Calculated properties

| formula | space group | functional | excess of the least direct gap over the band gap by DD-r2SCANH [eV] |
|---|---|---|---|
| Ca4CdS5 | R3m | DD-r²SCANH with spin-orbit coupling | 0.00 |